Mg3Y3AgZn2 (10-10) surface (space group P-62m), 19.4 Å slab / OFR2 (remark: doubtful: it includes the strain energy of another functional's geometry) / specific surface energy: 1.31 J/m2